At the GW (G0W0@PBE) level, CsI (space group Fm-3m) shows a calculated smallest valence-to-conduction band gap at the same k-point of 6.234 eV. Experimentally, CsI (Pm-3m) has a band gap of 6.4 eV (host lattice of activated phosphor). According to PBEsol, δ-HAlO2 (space group Pmn21, #31) (+3% biaxial strain in the (001) plane) has a calculated smallest valence-to-conduction band gap at the same k-point of 5.392 eV. According to GW (G0W0@LDA), NaFeN (space group P63mc, #186) (-0.5% biaxial strain in the (10-10) plane) has a calculated smallest valence-to-conduction band gap at the same k-point of 0.700 eV. At the PBEsol level, B3 BeSe shows a calculated smallest valence-to-conduction band gap at the same k-point of 4.236 eV. As measured, BeSe (F-43m) has a smallest direct gap of 5.5 eV (zincblende, direct gap at zone centre). At the revPBE level, AlB2N3 (space group I-4m2, #119) shows a calculated smallest valence-to-conduction band gap at the same k-point of 3.600 eV. According to GW (G0W0@PBE), rock-salt MgO (-3.6% biaxial strain in the (111) plane, other dimensions held) has a calculated smallest valence-to-conduction band gap at the same k-point of 7.937 eV. Experimentally, unstrained MgO (Fm-3m) has a band gap of 8.0 eV (probably optical gap). According to HSE06@PBE, InBPSb (space group R3m, #160) has a calculated smallest valence-to-conduction band gap at the same k-point of 1.336 eV. At the PBE+D3(BJ) level, Sn2SSe3 (space group P-3m1) (at 1.5 GPa) shows a calculated smallest valence-to-conduction band gap at the same k-point of 0.816 eV.